formula & space group & case & theory & remark & result \\
\hline
hexagonal LaZnSn (10-14) & No. 194 & terminated by Zn over Sn, Sn, Zn and 4 La & r2SCAN meta-GGA & - & surface energy 0.9 J m-2 \\
monoclinic Na$_2$UTiS$_4$ & No. 10 & - & HSE06 hybrid DFT & - & calculated energy band gap 1.1 eV \\
amorphous 32.8La$_2$O$_3$-31.1Al$_2$O$_3$-36.1GeO$_2$ (mol%) & - & - & r2SCAN+rVV10 & a learned potential made the glass & mass density (ρ) 4.829 g/cm^3; Young's modulus of elasticity 88.321 GPa; ⟨CN_cation⟩ 5.424; bond length averaged over all bonds 2.167 Å; formation energy -3.106 eV atom⁻¹ \\
tetragonal SrCo$_2$Ge$_2$ & No. 139 & neutral $\mathrm{v_{Co}}$, Co-rich conditions & r2SCAN meta-GGA & - & unrelaxed formation energy E$_f$ 1.09 eV; net moment change 1.2 Bohr magnetons \\
Sr3Ca5Mn5Ti3O24 & P1 & - & HSE06 hybrid DFT & - & max abs(m) in Mn atomic spheres 2.58 Bohr magnetons \\
beta-CuAlO$_2$ (110) & - & - & r2SCAN meta-GGA & - & surface energy 1.1 J m-2 \\
PrSCl & P4/nmm & +1.2% shear strain between [110] and [001] & r2SCAN meta-GGA & doubtful & strain-induced change in total energy 0.376 meV per atom \\
Chevrel-phase YbMo$_6$S$_8$ & - & - & r2SCAN meta-GGA & - & Mo–S nearest-neighbor distance 2.40 Å; Yb–S nearest-neighbor distance 2.71 Å \\